Computed values

Compound & Space group & System & Method & Remark & Result \\
\hline
La2Rh2AsPO2 & P4mm & - & DFT-r2SCAN & - & O 2p orbital occupancy per atom 4.7; mean energy of the filled oxygen 2p states measured from the Fermi level -4.32 eV \\
monoclinic WP$_{2}$ & - & - & PBEsol+SOC & - & temperature coefficient of resistivity at 300 K 0.40 % per K; electrical resistivity at 77 K 5.2 μΩ-cm; 8 nm wire resistivity at 300 K along the best of three axes 42 μΩ-cm; electronic mean free path λ at T = 300 K weighted by contribution to the current 6.1 nm; Drude relaxation time at 300 K 14 fs; Wiedemann–Franz electronic thermal conductivity at 300 K 15 W/(m·K) \\
delafossite CuGaO$_{2}$ & - & -0.8% axial strain in the [0001] direction & DFT (LDA) & - & lowest Γ-point phonon frequency excluding acoustic modes (imaginary reported as negative) 134.9 cm⁻¹; mean clamped-ion dielectric constant 5.952; orientationally averaged refractive index in the long-wavelength limit 2.440; birefringence Δn (n$_{e}$ − n$_{o}$) -0.316 \\
CuSe$_{6}$F$_{2}$ & P-1 & - & r2SCAN+rVV10 & - & calculated dE_g^dir/d ln V 1.84 eV; relative change in magnetic moment per unit volumetric strain, (dM/M)/(dV/V) 0.12; bulk modulus 17.8 GPa \\
CuAuSn & I4/mmm & ε$_{biax}$ = +0.5% in the (001) plane & DFT-PBEsol & - & lowest Γ-point phonon frequency excluding acoustic modes (imaginary reported as negative) 35.41 cm⁻¹ \\
BaSr$_{2}$CaSb$_{2}$O & I4mm & (100) surface plane, d$_{slab}$ = 4.9 Å & DFT-r2SCAN & - & surface ionization potential (IP) 2.57 eV \\
RbBa2CrCl8 & P-1 & - & r2SCAN+U+rVV10 & - & energy above the convex hull 64 meV atom⁻¹; crystallographic density D$_{x}$ 3.44 g/cm^3 \\
Fe$_{13}$Si$_{3}$ & Pm-3m & - & r2SCAN+SOC & - & orbital moment per Si atom (M ∥ a) 0.003 μ_B \\
Nb$_{2}$Co$_{3}$Ge & P6$_{3}$/mmc & - & DFT-r2SCAN & - & L* value 79; a* 1; yellowness (b*) 2; CIE 1976 a,b chroma 2 \\
CuAuCdGeS$_{3}$Te & P1 & pressure: 1 GPa & MACE-MPA-0 (machine-learned potential) & without LO-TO splitting & highest Γ-point phonon frequency 310 cm⁻¹ \\
YV$_{0.5}$As$_{0.5}$O$_{4}$ & I4$_{1}$/amd & chemically disordered alloy & DFT-HSE06 & - & calculated VBM–CBM gap 4.99 eV \\
Na$_{2}$HfI$_{6}$ & R-3 & 2D form, 1-layer & HSE06+D3 & - & cleavage energy E$_{cl}$ 0.12 J m⁻² \\